{"formula": "silver molybdenum selenide AgMo6Se6", "sg": "C2/m", "xc": "r²SCAN+rVV10", "layer spacing in the crystal [Å]": 7.15, "shortest contact between layers [Å]": 3.53}